Calculated properties

## MoIrNi (No. 11)
r2SCAN+rVV10 results
conventional cell volume (6 atoms): 79.66 Å³

## Co2NiPd (No. 82)
r²SCAN results
unit-cell volume (Z = 8): 380.8 Å³
volume per atom: 11.90 Å³

## BeMnF4 (Cmm2)
r2SCAN+U+rVV10 results
unit-cell volume (Z = 2): 127.3 Å³
volume per atom: 10.61 Å³

## MnGa7Ta8F48 (No. 1)
r²SCAN results
cell volume (64 atoms): 1030 Å³

## CoCuAl6 (No. 187)
EAM (force field) results
unit cell volume: 132.5 Å³
number of atoms in the cell: 8
volume per atom: 16.57 Å³

## Lu3FeIr5 (No. 74)
LDA results
cell volume: 583.9 Å³
number of formula units Z: 4

## In2SbSe (No. 123)
PBEsol results
unit cell volume (Z = 1): 103.6 Å³
volume per atom: 25.90 Å³

## Hf2PSe (No. 160)
PET-MAD-S 1.6 (machine-learned potential) results
cell volume V (hexagonal axes): 225.5 Å³
number of atoms in the cell: 12